triclinic Fe2Cr3O12 (P-1, No. 2)
functional: HSE
maximum absolute site-projected moment within Fe spheres: 3.98 μB
maximum absolute site-projected moment within O spheres: 0.10 μB

CaMg14CoO16 (P4/mmm)
functional: HSE
maximum absolute site-projected moment within Co spheres: 2.62 μB

monoclinic Cs3Y2ZrTe6 (C2/m, No. 12)
functional: HSE
maximum absolute site-projected moment within Zr spheres: 0.60 μB

triclinic Mg2MnSbO6 (P1, No. 1)
functional: HSE
maximum absolute site-projected moment within Mn spheres: 3.34 μB

orthorhombic Cs2NiRh2Se4 (Fmmm, No. 69)
functional: HSE
maximum absolute site-projected moment within Rh spheres: 0.71 μB

monoclinic AgCr(SO4)2 (C2/m, No. 12)
functional: HSE
maximum absolute site-projected moment within Cr spheres: 2.45 μB

In2GaCrCl6 (R-3)
functional: HSE
maximum absolute site-projected moment within Cr spheres: 2.77 μB

monoclinic C10H14CuO4 (P21/c, No. 14)
functional: HSE
maximum absolute site-projected moment within Cu spheres: 0.73 μB

tetragonal KTl2Ni2F7 (I4/mmm, No. 139)
functional: HSE
maximum absolute site-projected moment within Ni spheres: 1.74 μB

monoclinic LiUBrF4 (C2/m, No. 12)
functional: HSE
maximum absolute site-projected moment within U spheres: 1.63 μB

monoclinic RbUCl5 (C2/c, No. 15)
functional: HSE
maximum absolute site-projected moment within U spheres: 1.86 μB

monoclinic LaAu2O4 (C2/c, No. 15)
functional: HSE
maximum absolute site-projected moment within Au spheres: 0.49 μB
maximum absolute site-projected moment within O spheres: 0.12 μB